Calculated properties

Task: estimate the GGA-PBEsol result for ZrIr2In (I4/mmm, no. 139).
Answer: heat of formation -0.62 eV/atom